crystal; symmetry; method; result
Nd3Ga3Ge2O10S3; P-62c; r2SCANh; "cell volume 641.3 Å³; number of formula units Z 2"
ReK2Br5Cl; I4mm; r2SCAN+rVV10; "cell volume (18 atoms) 533.3 Å³; volume per atom 29.63 Å³"
OsCl4; P-31m; r2SCAN meta-GGA; "unit cell volume 391.6 Å³; number of formula units Z 3"
Zn3Au2Y; C2/m; r2SCAN meta-GGA; volume of the conventional unit cell (Z = 4) 435.8 Å³
CaSc3O5; Cmcm; DFT (PBE); "unit cell volume (36 atoms) 431.6 Å³; volume per atom 11.99 Å³"
Zn2Au2Ba3As4; P-3m1; r2SCAN+D4; "cell volume 286.0 Å³; number of formula units Z 1"
ordered SnS0.25Se0.75; C2/m; DFT (PBEsol); "unit cell volume (16 atoms) 410.8 Å³; volume per atom 25.68 Å³"
ZrSi3C2Ge2; R3m; PET-OMat-S (machine-learned potential); "unit cell volume (hexagonal axes) 365.7 Å³; number of formula units Z 3"
SiTe2; Pa-3; r2SCAN meta-GGA; "volume of the conventional unit cell (Z = 4) 314.0 Å³; volume per atom 26.16 Å³"
Ti2HfPb3O9; P4mm; DFT (PBE); cell volume (15 atoms) 211.5 Å³
CdCs2GeS4; I-4; DFT (PBEsol); "unit cell volume (Z = 2) 475.8 Å³; volume per atom 29.74 Å³"
Ga2NP; Pmn2_1; r2SCAN meta-GGA; unit cell volume (Z = 2) 123.0 Å³
PtN2; Pa-3; DFT (PBEsol); "unit cell volume (Z = 4) 110.5 Å³; volume per atom 9.209 Å³"
Sn2SrPbSe6; Imm2; PET-MAD-S 1.6 (machine-learned potential); "unit cell volume (Z = 2) 565.9 Å³; volume per atom 28.30 Å³"
MoWS4; P-6m2; SevenNet-0+D3(BJ) (machine-learned potential); "volume of the unit cell 103.0 Å³; number of formula units Z 1; volume per atom 17.17 Å³"
CoCu2O3; P2_1/m; PBE+U; "unit cell volume 126.8 Å³; number of formula units Z 2"
GeBrCl; P3m1; r2SCAN meta-GGA; cell volume V (Z = 1) 86.70 Å³
Ni2Li; Fd-3m; DFT-LDA; "unit cell volume 274.0 Å³; number of formula units Z 8"
Ti2FeS3Se; Cm; PET-OMat-S (machine-learned potential); unit cell volume (Z = 2) 223.4 Å³
CuSrSeF; P4/nmm; r2SCAN meta-GGA; "cell volume V (8 atoms) 145.1 Å³; volume per atom 18.13 Å³"
Tl3RbBr4; Cmmm; r2SCAN+rVV10; volume of the conventional unit cell (Z = 2) 591.2 Å³
GaIn2P3; Imm2; DFT (PBEsol); "volume of the unit cell 281.5 Å³; number of formula units Z 2"
SnZnYb; P6_3mc; DFT (PBEsol); volume of the conventional unit cell (6 atoms) 131.6 Å³
CuKO2; Cmcm; HSE06 hybrid DFT; "unit cell volume 281.3 Å³; number of atoms in the cell 16; volume per atom 17.58 Å³"
Th2GaSiSe2; Immm; r2SCAN meta-GGA; conventional cell volume (Z = 2) 289.2 Å³
Sr2Zn2As3; C2/m; r2SCAN meta-GGA; volume of the conventional unit cell (Z = 4) 672.7 Å³
RbBrI6; R-3m; DFT (PBEsol); "cell volume V (hexagonal axes, Z = 3) 1102 Å³; volume per atom 45.91 Å³"
PbO; Pnma; DFT-LDA; "cell volume V 142.2 Å³; number of formula units Z 4"
La2YInO6; P21/c; r2SCAN meta-GGA; unit cell volume (20 atoms) 293.2 Å³
InCuCa2; C2/m; r2SCAN meta-GGA; "cell volume 449.1 Å³; number of atoms in the cell 16"
CsCl-type FeTi; -; r2SCAN meta-GGA; cell volume (2 atoms) 25.40 Å³
CsI2Br; Pnma; r2SCAN+rVV10; "cell volume V 680.6 Å³; number of formula units Z 4"